DFT (r2SCAN) predicts that trigonal EuRuTeO₆ in P3̄1c has a net magnetization of 0.6 μB/atom.

PET-MAD-S 1.6 (machine-learned potential) predicts that orthorhombic SrSn₅ in Immm has a formation energy of -0.2 eV per atom.